NiAu₂Zn (#225) / PBEsol+DMFT / electronic heat capacity coefficient γ: 6.972 mJ/(mol K²)
TiAg₅ (#65) / PBEsol+DMFT / electronic heat capacity coefficient γ: 27.510 mJ/(mol K²)
BaSrNiSbO₆ (#216), -1% biaxial strain in the (001) plane / PBEsol+DMFT / electronic heat capacity coefficient γ: 11.10 mJ/(mol K²)
CoPdNi₃ (#160) / PBEsol+DMFT / electronic heat capacity coefficient γ: 94.85 mJ/(mol K²)
CdHfPd₂ (#225) / PBEsol+DMFT / electronic heat capacity coefficient γ: 5.728 mJ/(mol K²)
MnGe₂ (#140) / PBEsol+DMFT / electronic heat capacity coefficient γ: 23.331 mJ/(mol K²)
NiCu (#221) / PBEsol+DMFT / electronic heat capacity coefficient γ: 17.258 mJ/(mol K²)
VSn₂S₅Se (#156) / PBEsol+DMFT / electronic heat capacity coefficient γ: 42.993 mJ/(mol K²)
CaCo₄Sn₆(0 0 1) slab (#121), 9.3 Å film / PBEsol+DMFT / electronic heat capacity coefficient γ: 8.03 mJ/(mol K²)
Cr₃N₂ (#166), -2.4% uniaxial strain along [1-100] / PBEsol+DMFT / electronic heat capacity coefficient γ: 12.070 mJ/(mol K²)
Ni₃Cu₄(1 0 0) slab (#12), 10.8 Å film / PBEsol+DMFT / electronic heat capacity coefficient γ: 76.51 mJ/(mol K²)
Ni2AgIn2 (P3m1) / PBEsol+DMFT / electronic heat capacity coefficient γ: 8.440 mJ/(mol K²)